compound  symmetry  theory  result
NaBiF6  R-3  r2SCAN meta-GGA  unit-cell volume (hexagonal axes) 375.8 Å³; number of atoms in the cell 24
zinc-blende SZn  F-43m, No. 216  rVV10  conventional cell volume 162.6 Å³; number of atoms in the cell 8
Au₄Li₃  R-3, No. 148  r2SCAN meta-GGA  cell volume V (hexagonal axes, Z = 6) 646.8 Å³
ClFK₂  P4/mmm, No. 123  DFT-LDA  volume of the unit cell (Z = 1) 94.31 Å³; volume per atom 23.58 Å³